First-principles data

TiNb$_3$S$_6$ (P6$_3$22), wavelength: 920, thickness: 10
functional: DFT-r2SCAN
⟨ε$_2$^inter⟩ (λ = 800–2500 nm): 6.3